L10 iron platinum (P4/mmm) was studied in DFT-PBEsol, where its lattice constant a equals 2.683 Å, its c equals 3.720 Å, its theoretical density equals 15.56 g/cc, its mean NN distance equals 2.657 Å, its minimum first-shell coordination distance d_min of Fe equals 2.657 Å and its longest Fe bond length in the first coordination shell equals 2.683 Å. As measured, it has a = 2.719, c = 3.722 Å (ordered FePt, small tetragonal cell). As measured, FePt (tetraferroplatinum, tetragonal, P4/mmm) has a density of 15.16 g/cm³. C10H14O3S2 (P2_1) was studied in r2SCAN+rVV10, where its G-modulus equals 5.2 GPa, its Young's modulus E equals 13.6 GPa, its Poisson's ratio (μ) equals 0.32, its theoretical density equals 1.51 g/cc, its bulk modulus equals 12.4 GPa and its universal anisotropy factor AU equals 0.69.